First-principles data

amorphous boron-nitrogen (56 at.% B and 44 at.% N, 3.434 g/cc)
functional: r²SCAN with HSE06's shift
remark: a learned potential made the glass; this method failed a lab check: refractive index
refractive index at a wavelength of 633 nm: 2.459